First-principles data

Task: estimate the r2SCAN result for GdMoO4Br in #2 (at 300 K).
Answer: phononic part of the thermal conductivity for heat flow along the crystallographic a axis 1.1 W/(m K), lattice contribution to the b-axis thermal conductivity 0.86 W/(m K) and lattice thermal conductivity κ_l in the c direction 1.0 W/(m K)

Q: What does r2SCAN give for CaPd3In2 in #194 (at 300 K) (remark: metallic, and in good metals electrons carry most of the heat; the lattice part leaves out scattering by electrons, so may be too high)?
A: The lattice component of thermal conductivity (κ_l) is 1.5 W/(m K), the lattice thermal conductivity κ_pure of isotopically pure material is 1.5 W/(m K), the lattice thermal conductivity at a grain size of 100 nm is 1.2 W/(m K), the lattice thermal diffusivity α_L is 0.72 mm²/s, the C_V is 2.07 MJ/(m³ K) and the heat-capacity-weighted anharmonic linewidth-to-frequency ratio in percent is 2.6.

Task: estimate the r2SCAN+rVV10 result for InPSe2S2 in #1 (at 600 K).
Answer: lattice component of thermal conductivity (κ_l) 1.4 W/(m K), lattice thermal conductivity κ_pure of isotopically pure material 1.4 W/(m K), lattice thermal conductivity at a grain size of 100 nm 1.0 W/(m K), lattice thermal diffusivity α_L 0.89 mm²/s, C_V 1.55 MJ/(m³ K) and heat-capacity-weighted anharmonic linewidth-to-frequency ratio in percent 3.4

Task: estimate the r2SCAN result for ordered Mg0.5Cd0.5O in #8 (at 600 K).
Answer: lattice component of thermal conductivity (κ_l) 6.5 W/(m K), lattice thermal conductivity κ_pure of isotopically pure material 6.6 W/(m K), lattice thermal conductivity at a grain size of 100 nm 4.7 W/(m K), lattice thermal diffusivity α_L 2.3 mm²/s, C_V 2.80 MJ/(m³ K) and heat-capacity-weighted anharmonic linewidth-to-frequency ratio in percent 2.4

Task: estimate the r2SCAN result for AlCr5S8 in #216 (at 300 K).
Answer: lattice component of thermal conductivity (κ_l) 16 W/(m K), lattice thermal conductivity κ_pure of isotopically pure material 16 W/(m K), lattice thermal conductivity at a grain size of 100 nm 6.7 W/(m K), lattice thermal diffusivity α_L 8.1 mm²/s, C_V 2.00 MJ/(m³ K) and heat-capacity-weighted anharmonic linewidth-to-frequency ratio in percent 0.55

Task: estimate the r2SCAN+rVV10 result for BN in #187 (at 600 K).
Answer: lattice component of thermal conductivity (κ_l) 130 W/(m K), lattice thermal conductivity κ_pure of isotopically pure material 140 W/(m K), lattice thermal conductivity at a grain size of 100 nm 90 W/(m K), lattice thermal diffusivity α_L 38 mm²/s, C_V 3.31 MJ/(m³ K) and heat-capacity-weighted anharmonic linewidth-to-frequency ratio in percent 0.85

Task: estimate the r2SCAN result for ZnBeS2 in Pna21 (at 300 K).
Answer: phononic part of the thermal conductivity for heat flow along the crystallographic a axis 18 W/(m K), lattice contribution to the b-axis thermal conductivity 18 W/(m K) and lattice thermal conductivity κ_l in the c direction 20 W/(m K)

Task: estimate the r2SCAN result for BaPtTeO6 in #149 (at 600 K).
Answer: lattice component of thermal conductivity (κ_l) 4.0 W/(m K), lattice thermal conductivity κ_pure of isotopically pure material 4.1 W/(m K), lattice thermal conductivity at a grain size of 100 nm 3.3 W/(m K), lattice thermal diffusivity α_L 1.6 mm²/s, C_V 2.46 MJ/(m³ K) and heat-capacity-weighted anharmonic linewidth-to-frequency ratio in percent 1.8

Q: What does r2SCAN+U give for sarcopside-type Co3(PO4)2 in #14 (at 300 K)?
A: The phononic part of the thermal conductivity for heat flow along the crystallographic a axis is 3.9 W/(m K), the lattice contribution to the b-axis thermal conductivity is 5.3 W/(m K) and the lattice thermal conductivity κ_l in the c direction is 3.8 W/(m K).

Q: What does r2SCAN give for ordered Mg0.5Zn0.5GeO3 in #15 (at 300 K)?
A: The lattice component of thermal conductivity (κ_l) is 5.5 W/(m K), the lattice thermal conductivity κ_pure of isotopically pure material is 5.6 W/(m K), the lattice thermal conductivity at a grain size of 100 nm is 3.7 W/(m K), the lattice thermal diffusivity α_L is 2.0 mm²/s, the C_V is 2.73 MJ/(m³ K) and the heat-capacity-weighted anharmonic linewidth-to-frequency ratio in percent is 1.8.

Task: estimate the r2SCAN result for GaTaO4 in #12 (at 600 K).
Answer: phononic part of the thermal conductivity for heat flow along the crystallographic a axis 3.6 W/(m K), lattice contribution to the b-axis thermal conductivity 5.7 W/(m K) and lattice thermal conductivity κ_l in the c direction 4.1 W/(m K)

Task: estimate the r2SCAN+U result for NiHfF6 in #148 (at 300 K).
Answer: lattice component of thermal conductivity (κ_l) 4.5 W/(m K), lattice thermal conductivity κ_pure of isotopically pure material 4.5 W/(m K), lattice thermal conductivity at a grain size of 100 nm 3.7 W/(m K), lattice thermal diffusivity α_L 1.8 mm²/s, C_V 2.46 MJ/(m³ K) and heat-capacity-weighted anharmonic linewidth-to-frequency ratio in percent 3.3